Computed values

Calculations on Ta7Si [C2/m, No. 12] with r2SCAN yield a cell volume V (128 atoms) of 2228 Å³. Calculations on PdIrGe [P4/nmm, No. 129] with SevenNet-l3i5 (machine-learned potential) yield a unit cell volume (Z = 2) of 97.22 Å³ and a volume per atom of 16.20 Å³. Calculations on NaHg2 [P6/mmm] with PBEsol yield a cell volume (3 atoms) of 70.03 Å³ and a volume per atom of 23.34 Å³. Calculations on MnS (manganese(II) sulfide) [Fm-3m, No. 225] with r2SCAN (remark: not the ground state) yield a unit-cell volume (8 atoms) of 142.6 Å³. Calculations on In2SeS [P2/m, No. 10] with r2SCAN+D3(BJ) yield a volume of the conventional unit cell of 225.2 Å³ and a number of formula units Z of 2. With r2SCAN, we obtain for Y9Ni2As5Se4 [R-3m, No. 166] a unit cell volume (hexagonal axes) of 1346 Å³, a number of atoms in the cell of 60 and a volume per atom of 22.43 Å³. With r2SCAN+SOC, we obtain for Pt5AlSi [P4/mmm] a cell volume V of 105.2 Å³ and a number of atoms in the cell of 7. Calculations on In2B2PAs3 [Cm] with r2SCAN yield a conventional cell volume of 315.1 Å³ and a number of formula units Z of 2. Calculations on BaIn [Cmcm, No. 63] with PBEsol yield a conventional cell volume (16 atoms) of 551.2 Å³. Calculations on RhNiZn2 [P4/mmm, No. 123] with PBEsol yield a cell volume V of 49.54 Å³ and a number of atoms in the cell of 4. With r2SCAN, we obtain for Sc2O2S [P-3m1] a cell volume of 67.55 Å³, a number of atoms in the cell of 5 and a volume per atom of 13.51 Å³. Calculations on InGa2 [C2/m, No. 12] with PBEsol yield a volume of the unit cell of 122.2 Å³ and a number of atoms in the cell of 6. Calculations on BaGaBi [P3m1, No. 156] with PET-MAD-S 1.6 (machine-learned potential) yield a cell volume of 102.3 Å³ and a number of atoms in the cell of 3. With PBE, we obtain for ferroelectric LiTaO3 [R3c] a unit cell volume (hexagonal axes) of 324.9 Å³ and a number of atoms in the cell of 30. Calculations on Re2OsC [P-6m2, No. 187] with PBEsol yield a conventional cell volume (4 atoms) of 48.16 Å³ and a volume per atom of 12.04 Å³. With r2SCAN+rVV10, we obtain for Sc4Bi3Se [R-3m] a unit-cell volume (hexagonal axes, 24 atoms) of 601.2 Å³ and a volume per atom of 25.05 Å³. Calculations on LiGdCl4 [I41/a, No. 88] with PBE yield a unit cell volume (Z = 4) of 563.8 Å³. With r2SCAN+rVV10, we obtain for Cs2NbBr2Cl4 [I4/mmm, No. 139] a volume of the unit cell (Z = 2) of 563.2 Å³. With vdW-DF2, we obtain for Pb2AlNbO6 [Fm-3m, No. 225] a cell volume V (Z = 4) of 519.1 Å³. With MS-B86bl, we obtain for RuB2 (ruthenium diboride) [Pmmn, No. 59] a conventional cell volume (6 atoms) of 53.76 Å³. With r2SCAN, we obtain for ScAlO3 [R-3] a unit cell volume (hexagonal axes, 30 atoms) of 300.9 Å³. Calculations on RbSrBiBr6 [P312, No. 149] with PBEsol yield a volume of the unit cell of 366.8 Å³ and a number of formula units Z of 1. Calculations on CoGaAlS4 [P4122, No. 91] with r2SCAN yield a unit-cell volume (Z = 4) of 499.8 Å³ and a volume per atom of 17.85 Å³. With LDA, we obtain for AlCu2InO4 [C2/m, No. 12] a volume of the conventional unit cell of 184.8 Å³ and a number of atoms in the cell of 16. Calculations on W4S2Te3Se3 [Pm, No. 6] with r2SCAN+rVV10 yield a unit cell volume (12 atoms) of 261.1 Å³. With r2SCAN, we obtain for Co4TiAl3 [Im-3m] a volume of the unit cell (16 atoms) of 188.1 Å³ and a volume per atom of 11.75 Å³. With rSCAN, we obtain for ilmenite-type cadmium metastannate a conventional cell volume (hexagonal axes, Z = 6) of 391.6 Å³ and a volume per atom of 13.05 Å³. With Stillinger-Weber (force field), we obtain for Cd4ZnTe5 [R3m, No. 160] a cell volume V (hexagonal axes, 30 atoms) of 982.0 Å³ and a volume per atom of 32.73 Å³. Calculations on Ga3B5N6Sb2 [Pm] with r2SCAN (remark: doubtful: it relaxed to a cell whose proportions differ from the given one's by over 8%) yield a conventional cell volume (16 atoms) of 228.5 Å³. With SevenNet-0 (machine-learned potential), we obtain for Zr2NiZn [P4/mmm, No. 123] a unit-cell volume (Z = 1) of 69.97 Å³ and a volume per atom of 17.49 Å³. Calculations on GdFe4B4 [P42/n, No. 86] with PBE+U yield a unit cell volume (18 atoms) of 185.9 Å³. Calculations on GaSeCl [Pmmn] with rev-vdW-DF2 yield a cell volume (6 atoms) of 136.0 Å³.